Within r2SCAN, YRh$_{2}$Zn (space group P4/mmm) is found to have a volume of 16 A^3/atom.